{"formula": "Ni4Mo11N16", "sg": "P3m1", "xc": "DFT (r2SCAN)", "density ρ [g cm⁻³]": 8.20, "cohesive energy [eV/atom]": 5.50, "D(EF) [per eV per atom]": 0.21}
{"formula": "MgPSr₃", "sg": "Pm3̄m, No. 221", "xc": "r2SCAN+rVV10", "magnetic moment [μB per atom]": 0.00}